Computed values

* CsCaTmBr$_{6}$ (P312, trigonal): r²SCAN+rVV10 (remark: 4f levels left out) calculated E$_{g}$^dir 5.34 eV
* KSmGeSe$_{4}$ (P2$_{1}$, monoclinic): r²SCAN+rVV10 (remark: 4f levels left out) calculated logarithmic volume derivative of the minimum direct bandgap 0.66 eV, bulk modulus under hydrostatic loading 24.7 GPa